Simulation summary

[vdW-DF-cx] FeBiO4 [I41/a], P = 6 GPa: density of electronic states g(E) within roughly 0.4 eV on either side of the Fermi level = 0.334 states/eV per atom, spin polarization near the Fermi level = 51.87 %, highest spin moment of any atom = 2.471 Bohr magnetons
[r²SCAN] Ti4As4Te3Se [C2]: density of electronic states g(E) within roughly 0.4 eV on either side of the Fermi level = 0.214 states/eV per atom, maximum zone-centre phonon frequency ω_max of the modelled cell = 299.8 cm^-1, TiAsTe–TiAsSe mixing energy (Immm endmembers as reference) = 12.81 meV atom⁻¹
[LDA] Cr3PdN [Pm-3m]: density of electronic states g(E) within roughly 0.4 eV on either side of the Fermi level = 1.279 states/eV per atom
[OFR2] V5Pd [P4/mmm]: density of electronic states g(E) within roughly 0.4 eV on either side of the Fermi level = 1.177 states/eV per atom
[r²SCAN] Hf2ZrNi [P4/mmm], Y substituting for Hf, 1-in-16 replacement: density of electronic states g(E) within roughly 0.4 eV on either side of the Fermi level = 0.944 states/eV per atom
[mBEEF] Zr6NO [P-31c], neutral Zr vacancy defect, calculated in a cell of 32 atoms: density of electronic states g(E) within roughly 0.4 eV on either side of the Fermi level = 0.724 states/eV per atom
[HISS] Mg2CoZn3 [R-3m]: density of electronic states g(E) within roughly 0.4 eV on either side of the Fermi level = 0.375 states/eV per atom, isotropic shear modulus μ (Hill approximation) = 52.00 GPa, modulus of elasticity (Hill average) = 131.0 GPa, second-order elastic constant C11 = 152.1 GPa, second-order elastic constant C12 = 70.41 GPa, second-order elastic constant C13 = 45.04 GPa
[PBEsol] Zr6AgIn [Pm-3], neutral In vacancy, 32-atom cell: density of electronic states g(E) within roughly 0.4 eV on either side of the Fermi level = 1.076 states/eV per atom
[r²SCAN] D022 NbAl3 [I4/mmm]: density of electronic states g(E) within roughly 0.4 eV on either side of the Fermi level = 0.154 states/eV per atom, maximum zone-centre phonon frequency ω_max of the modelled cell = 367.0 cm^-1
[r²SCAN] Nb3Ru [P4/mmm]: density of electronic states g(E) within roughly 0.4 eV on either side of the Fermi level = 0.657 states/eV per atom, maximum zone-centre phonon frequency ω_max of the modelled cell = 252.6 cm^-1
[MS0] Co2Al5 [P63/mmc], Pd substituting for Al (next to 6 Al and 6 Co), 1-in-20 replacement: density of electronic states g(E) within roughly 0.4 eV on either side of the Fermi level = 0.356 states/eV per atom
[PBEsol] WTi2C2Si [P3m1], neutral Si antisite on the W site (3-fold site), calculated in a cell of 48 atoms: density of electronic states g(E) within roughly 0.4 eV on either side of the Fermi level = 0.371 states/eV per atom